## Ga2TaO5 [Pc]
DFT-r2SCAN results
unit cell volume (Z = 8): 753.9 Å³
volume per atom: 11.78 Å³

## AlSiTe3 [P-31m]
rVV10 results
unit cell volume: 299.2 Å³
number of formula units Z: 2

## Cs2TeF4Cl2 [I4/mmm]
AM05 results
conventional cell volume (18 atoms): 574.1 Å³

## Ni2CuAl [I4/mmm]
DFT-HSE06 results
unit cell volume (Z = 2): 90.74 Å³
volume per atom: 11.34 Å³

## LaSbTe [P4/nmm]
DFT-r2SCAN results
cell volume (6 atoms): 189.5 Å³

## BiSbO2S [P21/m]
r²SCAN+D4 results
conventional cell volume: 200.0 Å³
number of atoms in the cell: 10
volume per atom: 20.00 Å³

## Al2TeS [R-3m]
DFT-PBEsol results
volume of the unit cell (hexagonal axes): 244.4 Å³
number of formula units Z: 3

## InAlSbAs [P3m1]
DFT-r2SCAN results
volume of the unit cell: 115.7 Å³
number of atoms in the cell: 4

## YSc2GaN4 [P1]
DFT-r2SCAN results
volume of the conventional unit cell (8 atoms): 95.47 Å³
volume per atom: 11.93 Å³

## HfTiZr2Te8 [C2]
optB88-vdW results
cell volume: 733.8 Å³
number of atoms in the cell: 24

## CuO [P63mc]
DFT-PBEsol results
unit cell volume: 88.47 Å³
number of formula units Z: 4

## HfSiO4 [P-421m]
DFT-PBEsol results
cell volume (12 atoms): 121.8 Å³

## Ir2Si3 [Pmn21]
DFT-r2SCAN results
unit cell volume: 295.6 Å³
number of formula units Z: 4

## TaAgCu [P4/nmm]
DFT-PBEsol results
unit cell volume: 92.00 Å³
number of formula units Z: 2

## SnSi6C [P-42m]
GFN1-xTB (tight binding) results
unit cell volume: 157.7 Å³
number of formula units Z: 1

## CsRbPtCl6 [F-43m]
DFT-PBEsol results
unit cell volume: 1015 Å³
number of formula units Z: 4
volume per atom: 28.19 Å³

## Y4PdNi2Zn [R-3m]
MACE-MPA-0 (machine-learned potential) results
cell volume V (hexagonal axes, Z = 3): 505.0 Å³
volume per atom: 21.04 Å³

## KIO3 [R3c]
DFT (LDA) results
conventional cell volume (hexagonal axes): 471.8 Å³
number of atoms in the cell: 30

## YbGa2P2 [P-3m1]
mBEEF results
volume of the conventional unit cell: 98.41 Å³
number of formula units Z: 1

## B20-type MnGe
CHGNet 0.3.0 (machine-learned potential) results
conventional cell volume (8 atoms): 107.1 Å³
volume per atom: 13.39 Å³

## Mo3S5Te [Cm]
GFN1-xTB (tight binding) results
remark: doubtful: it relaxed to a cell whose proportions differ from the given one's by over 8%
volume of the conventional unit cell (18 atoms): 329.1 Å³

## Ho2Be2SiO7 [P-421m]
DFT-r2SCAN results
conventional cell volume (24 atoms): 248.6 Å³
volume per atom: 10.36 Å³

## InScAlN3 [P21]
PET-OMat-S+D3(BJ) (machine-learned potential) results
volume of the unit cell: 158.7 Å³
number of atoms in the cell: 12
volume per atom: 13.23 Å³

## TiPd2In [P4/mmm]
vdW-DF-cx results
unit cell volume: 66.31 Å³
number of formula units Z: 1
volume per atom: 16.58 Å³